Computed values

Within vdW-DF2, HfWSi2C4 (space group P3m1) (P3m1 order with 30% unlike pairs) (remark: doubtful: it includes the strain energy of another functional's geometry) is found to have a relative energy taking the P3m1 atomic ordering with 20% unlike-species pairs as zero of 24.80 meV/atom.